DFT results

Cs2Cd2Te2S (space group C2/m)
functional: r²SCAN+rVV10
nearest neighbours (Cd–S): 2.48 Å
nearest neighbours (Cd–Te): 2.87 Å
nearest neighbours (Cs–S): 3.41 Å

BaCu3 (space group P63/mmc)
functional: r2SCAN meta-GGA
nearest neighbours (Cu–Cu): 2.47 Å
nearest neighbours (Ba–Cu): 3.07 Å

HfMn2Al5 (space group I4/mmm)
functional: r2SCAN meta-GGA
nearest neighbours (Mn–Al): 2.57 Å
nearest neighbours (Hf–Al): 2.80 Å

TlSmSe2 (space group R-3m)
functional: r²SCAN+rVV10
nearest neighbours (Sm–Se): 2.92 Å
nearest neighbours (Tl–Se): 3.30 Å

CuFeIO6 (space group Pc)
functional: r2SCAN meta-GGA
nearest neighbours (I–O): 1.87 Å
nearest neighbours (Cu–O): 1.94 Å
nearest neighbours (Fe–O): 1.96 Å

Sr(NO2)2·H2O (space group P21)
functional: r2SCAN meta-GGA
nearest neighbours (H–O): 0.98 Å
nearest neighbours (N–O): 1.24 Å
nearest neighbours (Sr–O): 2.54 Å

Tl3(SeO4)F (space group P-43m)
functional: r2SCAN meta-GGA
nearest neighbours (Se–O): 1.65 Å
nearest neighbours (Tl–F): 2.84 Å
nearest neighbours (Tl–O): 2.84 Å

Ca3Rh4P4 (space group I-43m)
functional: r2SCAN meta-GGA
nearest neighbours (Rh–P): 2.22 Å
nearest neighbours (Ca–P): 3.00 Å

Ba2CuZn (space group P63/mmc)
functional: r²SCAN+rVV10
nearest neighbours (Cu–Zn): 2.60 Å

NaCdF3 (space group R3c)
functional: r2SCAN meta-GGA
nearest neighbours (Cd–F): 2.20 Å
nearest neighbours (Na–F): 2.25 Å

Cs3(B12Cl12)I (space group R-3m)
functional: r2SCAN meta-GGA
nearest neighbours (B–B): 1.78 Å
nearest neighbours (B–Cl): 1.78 Å
nearest neighbours (Cs–Cl): 3.75 Å
nearest neighbours (I–Cl): 4.31 Å

Cs2LiLuSb2 (space group Ibam)
functional: r²SCAN+rVV10
nearest neighbours (Lu–Sb): 2.96 Å
nearest neighbours (Li–Sb): 3.02 Å
nearest neighbours (Cs–Sb): 3.81 Å